When PdV (P4/mmm, tetragonal) is calculated with r²SCAN, the volume of the unit cell is 27.84 Å³ and the number of atoms in the cell is 2.
When Ba(IO3)2 (C2/c) is calculated with PBE, the volume of the unit cell is 756.0 Å³ and the number of formula units Z is 4.
When PH4Br (P4/nmm, tetragonal) is calculated with HSE06+D3, the volume of the unit cell is 156.9 Å³, the number of atoms in the cell is 12 and the volume per atom is 13.08 Å³.
When PbSnCl4 (P-1, triclinic) is calculated with SevenNet-l3i5 (machine-learned potential), the volume of the unit cell is 372.2 Å³, the number of atoms in the cell is 12 and the volume per atom is 31.02 Å³.